Within DFT-PBEsol, AlBP2 (P3m1) (+1% biaxial strain in the (11-20) plane) is found to have an out-of-plane strain ε⊥ for the (11-20) orientation of -0.442 %.